Within DFT (r2SCAN), Y3IrGa3Ge2 (P-62m) is found to have a unit cell volume (9 atoms) of 176.4 Å³.

Sc2GeTe4 (C2/m) was studied in r²SCAN+rVV10, where its unit cell volume (Z = 2) equals 412.6 Å³.

MoKrCl3 (P63/mmc) was studied in hybrid DFT (HSE06), where its unit cell volume equals 407.9 Å³ and its number of atoms in the cell equals 10.

SnTe3O8 (Ia-3) was studied in DFT (r2SCAN), where its unit cell volume equals 1427 Å³, its number of formula units Z equals 8 and its volume per atom equals 14.86 Å³.

Within SevenNet-0 (machine-learned potential), Pb2H3Br (P-3m1) (remark: doubtful: it relaxed to a cell whose proportions differ from the given one's by over 8%) is found to have a unit cell volume of 106.6 Å³ and a number of formula units Z of 1.

Bi4Ca4O8I3Br (Cm) was studied in DFT (PBEsol), where its unit cell volume equals 826.8 Å³ and its number of formula units Z equals 2.

Ga3AlN4 (P-43m) was studied in DFT (r2SCAN), where its unit cell volume equals 89.04 Å³ and its number of atoms in the cell equals 8.

CoTaScSi2 (C2/m) was studied in PET-OMat-S (machine-learned potential), where its unit cell volume (Z = 4) equals 297.4 Å³.

Within PET-MAD-S 1.6 (machine-learned potential), CaSrGe (P-62m) is found to have a unit cell volume (Z = 3) of 274.5 Å³.

RhOsFeGe (F-43m) was studied in HISS, where its unit cell volume equals 213.9 Å³ and its number of formula units Z equals 4.

LaGeSi (Immm) was studied in DFT (r2SCAN), where its unit cell volume (12 atoms) equals 277.4 Å³ and its volume per atom equals 23.12 Å³.

Within DFT (PBE), Cu4NaSb2 (R-3m) is found to have a unit cell volume (hexagonal axes) of 409.1 Å³, a number of formula units Z of 3 and a volume per atom of 19.48 Å³.

Within MACE-MPA-0 (machine-learned potential), Lu2LiO3H (Immm) is found to have a unit cell volume of 138.3 Å³, a number of atoms in the cell of 14 and a volume per atom of 9.876 Å³.

ZrHf2C2 (R-3m) was studied in PET-OMAD-S (machine-learned potential), where its unit cell volume (hexagonal axes, 15 atoms) equals 223.2 Å³.

Within DFT (LDA), pyrochlore yttrium pyrogermanate (Fd-3m) is found to have a unit cell volume (Z = 8) of 946.9 Å³ and a volume per atom of 10.76 Å³.

Rh2NiPt2Co2 (Pm) was studied in SevenNet-l3i5 (machine-learned potential), where its unit cell volume equals 187.4 Å³, its number of formula units Z equals 2 and its volume per atom equals 13.38 Å³.